At the r²SCAN level, Sc2AlN (space group P6_3/mmc) shows an interband contribution to ε2 at 3 eV of 7.9 and an interband contribution to ε2 at 5 eV of 7.3.
According to r²SCAN, Sc4P3Se (space group Cmmm) has an interband contribution to ε2 at 3 eV of 11 and an interband contribution to ε2 at 5 eV of 9.4.
At the r2SCAN+rVV10 level, Ac3Bi2Te (space group Immm) shows an interband contribution to ε2 at 3 eV of 9.8 and an interband contribution to ε2 at 5 eV of 11.
At the r2SCAN+rVV10 level, BaYb2Sb2 (space group P-3m1) shows an interband contribution to ε2 at 0.5 eV of 7.8, an interband contribution to ε2 at 0.75 eV of 4.5, an interband contribution to ε2 at 1 eV of 2.9, an interband contribution to ε2 at 1.25 eV of 3.2, an interband contribution to ε2 at 1.5 eV of 2.9 and an interband contribution to ε2 at 2 eV of 2.7.
At the r²SCAN level, Ni5Zn6 (space group Immm) shows an interband contribution to ε2 at 3 eV of 7.5 and an interband contribution to ε2 at 5 eV of 6.6.
At the r²SCAN level, RuRhAl2 (space group P4/mmm) shows an interband contribution to ε2 at 0.5 eV of 31, an interband contribution to ε2 at 0.75 eV of 15, an interband contribution to ε2 at 1 eV of 11, an interband contribution to ε2 at 1.25 eV of 8.8, an interband contribution to ε2 at 1.5 eV of 7.7 and an interband contribution to ε2 at 2 eV of 9.1.
At the r²SCAN level, ScNiAl3 (space group Pnma) shows an interband contribution to ε2 at 3 eV of 16 and an interband contribution to ε2 at 5 eV of 9.6.
According to r²SCAN, Ba5In5Sn (space group P-6m2) has an interband contribution to ε2 at 0.5 eV of 23, an interband contribution to ε2 at 0.75 eV of 23, an interband contribution to ε2 at 1 eV of 28, an interband contribution to ε2 at 1.25 eV of 29, an interband contribution to ε2 at 1.5 eV of 22 and an interband contribution to ε2 at 2 eV of 19.
At the r²SCAN level, MgZrAg2 (space group Fm-3m) shows an interband contribution to ε2 at 3 eV of 7.0 and an interband contribution to ε2 at 5 eV of 7.7.
At the r²SCAN level, Sm2Mo2C3 (space group C2/m) shows an interband contribution to ε2 at 3 eV of 13 and an interband contribution to ε2 at 5 eV of 9.8.
According to r²SCAN, Ti4Ni5Cu (space group P4/mmm) has an interband contribution to ε2 at 0.5 eV of 115, an interband contribution to ε2 at 0.75 eV of 49, an interband contribution to ε2 at 1 eV of 26, an interband contribution to ε2 at 1.25 eV of 19, an interband contribution to ε2 at 1.5 eV of 18 and an interband contribution to ε2 at 2 eV of 15.
At the r2SCAN+rVV10 level, NaTeBr4 (space group Cccm) shows an interband contribution to ε2 at 3 eV of 1.7 and an interband contribution to ε2 at 5 eV of 2.5.